First-principles data

According to HSE06, Cs2RaI4 (C2/m) has a computed band-gap energy of 4.4 eV.
At the r2SCAN+U level, Bi2FeGaO6 (R3) (remark: with spin-orbit coupling) shows a signed distance to the hull of all other phases (positive above) of 44 meV per atom.
At the PBEsol level, In3Al3SiS8 (P222) shows a cell volume per atom of 23 Å3/atom.
According to r²SCAN, AgSnF6 (P-1) (at 300 K) has a frequency at 50% cumulative lattice thermal conductivity for 100 nm grains of 49 1/cm and a frequency at 90% cumulative lattice thermal conductivity for 100 nm grains of 241 1/cm.
According to r²SCAN, chalcopyrite AgGaSe2 (I-42d) has a frequency of the lowest Γ-point optical mode (negative values denote imaginary frequencies) of 24.81 1/cm.
According to r²SCAN, Zr2AgAu (Pmma) has a ΔH_f of -0.4 eV per atom.
According to r2SCAN with HSE06 band edges, Zn at the Mg position (Zn(Mg)) in rocksalt MgO has a no. of unpaired electrons for defect charge +1 of 1 and a no. of unpaired electrons for defect charge 0 of 0.00.
At the r2SCAN+rVV10 and r2SCAN level, Ag3SbSe2S2 (C2) shows an elastic constant C11 of 53.1 GPa, an elastic constant C12 of 31.6 GPa, an elastic constant C13 of 29.0 GPa, an elastic constant C22 of 44.9 GPa, an elastic constant C23 of 37.3 GPa and an elastic constant C33 of 67.7 GPa.
According to WC, Cu3Ga2 (C2/m) has a computed band-gap energy of 0.0 eV.
At the r²SCAN level, Ti2PdP2 (P63/mmc) shows a R(450 nm) of 48 %, a R(550 nm) of 47 %, a R(633 nm) of 52 % and a R(650 nm) of 53 %.
According to r2SCAN+rVV10, Cu2AuGaTe4 (I-42m) has a cell volume per atom of 27 Å3/atom.
According to r²SCAN, AcAu3Sc4O12 (Im-3) has an E_hull of 0.0 meV per atom, a crystal binding energy relative to isolated atoms of 5.70 eV per atom, a ρ_calc of 8.06 g/cm3 and a formation energy E_f calculated with spin–orbit coupling (SOC) of -2.515 eV per atom.